| Crystal | Space group | Functional | Vibrational Helmholtz free energy at 50 K [meV atom⁻¹] | Vibrational Helmholtz free energy at 100 K [meV atom⁻¹] | Vibrational Helmholtz free energy at 200 K [meV atom⁻¹] | Vibrational Helmholtz free energy at 298 K [meV atom⁻¹] | Vibrational Helmholtz free energy at 600 K [meV atom⁻¹] | Vibrational Helmholtz free energy at 1000 K [meV atom⁻¹] |
|---|---|---|---|---|---|---|---|---|
| H3 O4 P1 | P2<sub>1</sub>/c, No. 14 | r²SCAN+rVV10 | 172 | 170 | 164 | 153 | 96 | -21 |
| Ba1 Cl2 O6 | Fdd2, No. 43 | r²SCAN | 72 | 69 | 53 | 29 | -76 | -270 |